Task: estimate the r²SCAN+rVV10 result for a Fm-3m ScS(100)/Pm-3m Fe$_4$N(100) stack.
Answer: work of separation 2.21 J/m², shortest distance across 2.55 Å and contact potential -1.44 eV

Q: What does vdW-DF-cx give for ordered LiMg$_{0.5}$Cd$_{0.5}$ [Fm-3m, cubic]?
A: The energy of formation is -0.2 eV/atom.

Task: estimate the DFT-r2SCAN result for LiMg2AtO6 [R3].
Answer: field gradient Vzz (Li) 0.116 ×10²¹ V/m², field gradient's asymmetry (Li) 0.00, quadrupole coupling size (Li) 0.112 MHz, highest NQR line (Li) 0.056 MHz, field gradient Vzz (At) -0.107 ×10²¹ V/m² and field gradient's asymmetry (At) 0.00

Q: What does r²SCAN+rVV10 shifted to the HSE06 gap give for BaAgCuSe2 [Cmme]?
A: The calculated onset above band gap is 0.45 eV, the onset of direct absorption at 10 per μm is 2.71 eV, the direct absorption at 589 nm is 0.00 per μm and the efficiency of an ideal solar cell 0.5 μm thick by direct absorption is 12.7 %.